Simulation summary

Cs2RuF2I3Br [Fmm2]
functional: HSE
remark: doubtful: the cell and its end members may not have kept one structure
Cs2RuF2Br4–Cs2RuF2I4 mixing energy (I4/mmm endmembers as reference): 4.342 meV per atom